Calculated properties

formula & symmetry & theory & result \\
\hline
WH (tungsten monohydride) & P6$_3$/mmc & PBEsol & ratio of the largest to the smallest principal resistivity 3.70; phonon-limited resistivity along the most conductive direction at 300 K 8.30 μΩ·cm; resistivity of a square wire of width 8 nm at 300 K 13.0 μΩ·cm; electron momentum relaxation time at 300 K (Drude model) 11.7 fs; plasma frequency (PBEsol) 5.09 eV; phonon contribution to the electrical resistivity at 77 K (Ziman formula) 2.31 μΩ·cm \\
CaRh$_2$P$_2$ & I4/mmm & PBEsol & ratio of the largest to the smallest principal resistivity 2.71; phonon-limited resistivity along the most conductive direction at 300 K 31.44 μΩ·cm; resistivity of a square wire of width 8 nm at 300 K 48.0 μΩ·cm \\